Calculated properties

* orthorhombic BaTb2ZnO5 (space group Pnma, No. 62), temperature: 300 K: r2SCAN meta-GGA 50% quantile of the κL-weighted phonon frequency distribution 50 1/cm, 90% quantile of the κL-weighted phonon frequency distribution 151 1/cm
* cubic MgS (space group F-43m, No. 216): a model fitted to full electron-phonon transport (PBEsol, on bands fitted to HSE06's) maximum n-type power factor (direction-averaged, from a model fitted to full matrix elements) 4.4 μW/(cm K²)
* tetragonal Ti3Mn2Ag (space group P4/mmm, No. 123): r2SCAN meta-GGA Vzz at the Mn nucleus 2.43 ×10²¹ V/m², electric field gradient asymmetry η at the manganese nucleus 0.00, abs(CQ) for Mn 19.4 MHz, highest pure quadrupole resonance frequency of manganese 5.81 MHz, Vzz at the Ag nucleus -7.83 ×10²¹ V/m², electric field gradient asymmetry η at the silver nucleus 0.00
* orthorhombic SrSn2O5 (space group Cmcm, No. 63): HSE06 hybrid DFT computed E_gap 4.2 eV
* hexagonal Ti5GaSb3 (space group P6_3/mcm, No. 193): r2SCAN meta-GGA average Bader charge of Ti 1.09 e, average Bader charge of Ga -1.02 e, average Bader charge of Sb -1.48 e
* hexagonal ZnSc4N3 (space group P6_3/mmc, No. 194): r2SCAN meta-GGA E_form -1.7 eV/atom
* Rb2LiLa(BO3)2 (space group P21/c), (001) surface, ending in BO over Rb, from the bulk band edges: HSE06 hybrid DFT VBM depth below vacuum 5.5 eV
* I-42d ZnSnP2(110)/F-43m ZnSe(110) interface: r2SCAN+rVV10 with dielectric-dependent hybrid r2SCAN band edges (remark: not checked against measurements) valence band offset ΔEv (positive if lower in ZnSe) 0.76 eV, conduction band offset ΔEc (positive if lower in ZnSe) -0.21 eV
* trigonal KMgMnBr6 (space group P-31c, No. 163): r2SCAN+U+rVV10 saturation magnetisation μ_0M_s 0.17 T, spin polarization at the Fermi level 100 %
* Sr3ScP3 (space group Pnma): r2SCAN+rVV10 bandgap pressure coefficient αP -13.0 meV/GPa, computed bandgap volume deformation potential αV 0.60 eV, computed V(∂Eg^dir/∂V) 1.27 eV, K 45.9 GPa
* tetragonal Rb3Mg2I2Br5 (space group I4/mmm, No. 139): r2SCAN+rVV10 me* in the ab plane 0.35 m₀, me* along c 1.3 m₀
* rhombohedral LiScSn2O6 (space group R3, No. 146), uniaxially strained by +1.2% along [0001]: rigid-ion Morse (force field) strain energy per atom 1.078 meV per atom, uniaxial tensile stress (negative in compression) 2.509 GPa
* orthorhombic CsLi2Sb (space group Pmmn, No. 59), (100)-oriented surface, 9.5 Å thick film: r2SCAN meta-GGA computed E_gap 1.5 eV
* monoclinic ordered TaSe0.75S1.25 (space group Cm, No. 8), Cm ordered phase, 58% dissimilar pairs: rVV10 E_form -1.0 eV/atom
* orthorhombic VRuRhPt (space group Pmmm, No. 47): r2SCAN meta-GGA L* (CIELAB colour) 88, CIE 1976 a* coordinate -1, b* coordinate in CIELAB colour space -1, chroma C* 2
* tetragonal InTa(CN2)F4 (space group I-4m2, No. 119): G0W0 with spin-orbit coupling computed E_gap 5.0 eV